First-principles data

Ga3Co14Y2 [R3m] by r²SCAN -> ρλ product along the least favorable axis 21.2 ×10⁻¹⁶ Ω m², degree of spin polarization of the current 91 %